formula & space group & system & method & remark & result \\
\hline
Cu₅Ag & P4/mmm & pressure: 10 GPa & HISS & without LO-TO splitting & highest optical phonon frequency at Γ 262 cm^-1 \\
GaAu₆Mg₂ & P4₂/mnm & - & r2SCAN & - & reflectivity (450 nm) 69 %; reflectivity (550 nm) 77 %; reflectivity (633 nm) 81 %; reflectivity (650 nm) 81 % \\
TlPbRbBr₆ & P312 & under biaxial strain of -0.75% in the (112̄0) plane & PBEsol & - & cell volume per atom 39 Å³/atom \\
BaZrO3 & I4/mcm & interstitial Zr & r²SCAN with HSE06 band edges & further charges may be stable & ZPL (h⁺ capture at q = +3) 3.55 eV; Franck-Condon shift d_FC for capture of a hole by a center of charge +3 1.61 eV; average vibrational quantum for hole capture by a center of charge +3 31 meV; lower-bound estimate of the Huang–Rhys parameter S for hole trapping in charge state +3 51.8; classical barrier height E_b for nonradiative h⁺ capture at q = +3 0.59 eV; emission peak energy for radiative hole capture in charge state +3 1.95 eV \\
GeSb3Se6 & P1 & In substituting for Sb (site 2 of 3), 1 in 9 & HSEsol & doubtful: the cells may differ in a second way, such as a distortion that only some of them made, so their differences needn't come from the stated change & DOS near E_F (about ±0.4 eV) 0.176 states/eV per atom \\
Na₆OTe₂ & P3̄m1 & - & r2SCAN & - & energy above hull (E_hull) 22 meV per atom; atomization energy per atom 2.72 eV atom⁻¹; calculated density 3.25 g cm⁻³; DFT+SOC formation energy -1.178 eV atom⁻¹ \\
In3Al2P2Sb3 & R3m & - & r2SCAN & - & cell length a 4.321 Å; lattice parameter c 53.62 Å; calculated density 4.745 g cm⁻³; average nearest-neighbor distance 2.607 Å; minimum first-shell coordination distance d_min of In 2.561 Å; longest In bond length in the first coordination shell 2.801 Å \\
YLaP₂ & P4/mmm & - & LDA & - & DOS near E_F (about ±0.4 eV) 0.141 states/eV per atom \\
FeNiPt2 & P4/mmm & - & r2SCAN & - & calculated energy gap including spin-orbit interaction 0.00 eV \\
wurtzite BeSe & - & - & r2SCAN & - & r.m.s. amplitude of thermal vibration of Be along the c-axis at T = 298 K 0.090 Å; rms vibrational amplitude of beryllium in a direction perpendicular to c at 298 K 0.090 Å; r.m.s. amplitude of thermal vibration of Se along the c-axis at T = 298 K 0.072 Å; rms vibrational amplitude of selenium in a direction perpendicular to c at 298 K 0.075 Å \\
InRhMg₂ & I4̄m2 & - & r2SCAN & - & CIE 1976 lightness 78; CIELAB a* -1; CIE b* 1; metric chroma C*_ab 1 \\
W₃Zn₃O₈ & R3̄m & - & HSE06 & - & calculated lowest direct bandgap 1.79 eV; calculated energy gap including spin-orbit interaction 1.46 eV \\